Simulation summary

NaLiSn$_4$Cl$_{10}$ (space group I422, #97)
functional: DFT (PBEsol)
volume of the conventional unit cell: 785.5 Å³
number of formula units Z: 2

Sr2ZrN2 (space group P-3m1)
functional: vdW-DF-cx
volume of the conventional unit cell: 95.90 Å³
number of formula units Z: 1
volume per atom: 19.18 Å³

ZnInGaS$_4$ (space group P3m1, #156)
functional: r²SCAN+rVV10
volume of the conventional unit cell: 301.6 Å³
number of atoms in the cell: 14
volume per atom: 21.54 Å³

ScMo$_{13}$P$_9$ (space group P$\bar{6}$m2, #187)
functional: DFT (r2SCAN)
volume of the conventional unit cell: 332.8 Å³
number of atoms in the cell: 23

NiRhIr$_2$Pt$_2$ (space group P2/m, #10)
functional: DFT-LDA
volume of the conventional unit cell: 162.2 Å³
number of formula units Z: 2

CsSnF3 (space group R3c)
functional: DFT (PBEsol)
volume of the conventional unit cell (hexagonal axes): 655.7 Å³
number of formula units Z: 6

NiSi2 (space group Fm-3m)
functional: DFT (PBE)
volume of the conventional unit cell: 161.9 Å³
number of atoms in the cell: 12
volume per atom: 13.49 Å³

c-BN
functional: DFT (PBEsol)
volume of the conventional unit cell (Z = 4): 46.96 Å³

NiAu$_3$In$_2$ (space group P$\bar{3}$m1, #164)
functional: AM05
volume of the conventional unit cell: 102.9 Å³
number of formula units Z: 1

Mg$_3$Ti$_4$Nb$_2$N$_9$ (space group I4$_1$/a, #88)
functional: DFT (r2SCAN)
volume of the conventional unit cell: 1420 Å³
number of atoms in the cell: 144
volume per atom: 9.860 Å³

ferroelectric LiTaO$_3$
functional: DFT (PBEsol)
volume of the conventional unit cell (hexagonal axes, 30 atoms): 314.9 Å³
volume per atom: 10.50 Å³

MoAg (space group Cmmm, #65)
functional: DFT-LDA
volume of the conventional unit cell: 61.84 Å³
number of formula units Z: 2
volume per atom: 15.46 Å³

LiNi8 (space group I4/mmm)
functional: DFT (r2SCAN)
volume of the conventional unit cell: 189.5 Å³
number of formula units Z: 2

LiH$_2$N (space group I$\bar{4}$, #82)
functional: vdW-DF-C09
volume of the conventional unit cell: 249.7 Å³
number of formula units Z: 8
volume per atom: 7.803 Å³

Sr$_2$TeSe$_2$ (space group I4/mmm, #139)
functional: hybrid DFT (HSE06)
volume of the conventional unit cell: 310.8 Å³
number of formula units Z: 2

Ga$_7$N$_2$P$_5$ (space group R3m, #160)
functional: SevenNet-l3i5 (machine-learned potential)
volume of the conventional unit cell (hexagonal axes, Z = 3): 762.7 Å³
volume per atom: 18.16 Å³

La2Be2GeAs (space group P63mc)
functional: DFT (r2SCAN)
volume of the conventional unit cell (12 atoms): 246.1 Å³
volume per atom: 20.51 Å³

Mg2STe (space group P-6m2)
functional: PET-OMAD-S (machine-learned potential)
volume of the conventional unit cell: 86.34 Å³
number of formula units Z: 1

MnIn31P32 (space group P-43m)
functional: DFT (r2SCAN)
volume of the conventional unit cell (Z = 1): 1639 Å³
volume per atom: 25.61 Å³

La$_5$Ir$_2$Zn$_5$ (space group C2/m, #12)
functional: DFT (r2SCAN)
volume of the conventional unit cell (Z = 2): 597.6 Å³

Zn$_2$TeSe (space group P$\bar{6}$m2, #187)
functional: SevenNet-l3i5 (machine-learned potential)
volume of the conventional unit cell (12 atoms): 382.1 Å³

Mg2Au2Al (space group P4/mbm)
functional: DFT (r2SCAN)
volume of the conventional unit cell: 185.7 Å³
number of atoms in the cell: 10
volume per atom: 18.57 Å³

HgCd$_3$STe$_3$ (space group R3m, #160)
functional: DFT (r2SCAN)
volume of the conventional unit cell (hexagonal axes): 784.8 Å³
number of formula units Z: 3

Sc2Se2Te (space group Immm)
functional: DFT (PBEsol)
volume of the conventional unit cell (10 atoms): 258.0 Å³
volume per atom: 25.80 Å³

RbOs$_2$C$_6$ (space group Fd$\bar{3}$m, #227)
functional: r²SCAN+rVV10
volume of the conventional unit cell: 1356 Å³
number of formula units Z: 8
volume per atom: 18.84 Å³

SnGe$_2$N$_4$ (space group R3m, #160)
functional: WC
volume of the conventional unit cell (hexagonal axes, Z = 6): 480.5 Å³
volume per atom: 11.44 Å³

AgCu2GaTe4 (space group I-42m)
functional: MACE-MPA-0 (machine-learned potential)
volume of the conventional unit cell (16 atoms): 458.5 Å³

HfNi$_5$ (space group F$\bar{4}$3m, #216)
functional: r²SCAN+rVV10
volume of the conventional unit cell: 286.8 Å³
number of atoms in the cell: 24
volume per atom: 11.95 Å³

Rb$_2$NaBiCl$_6$ (space group Fm$\bar{3}$m, #225)
functional: r²SCAN+rVV10
volume of the conventional unit cell (40 atoms): 1219 Å³
volume per atom: 30.48 Å³

Ti$_2$TaMo$_2$ (space group R$\bar{3}$m, #166)
functional: EAM (force field)
volume of the conventional unit cell (hexagonal axes): 253.6 Å³
number of formula units Z: 3

RhPdO$_2$ (space group R$\bar{3}$m, #166)
functional: PET-OMat-S (machine-learned potential)
volume of the conventional unit cell (hexagonal axes, Z = 3): 147.7 Å³

VO (space group R3m, #160)
functional: r²SCAN+U
volume of the conventional unit cell (hexagonal axes, 60 atoms): 610.8 Å³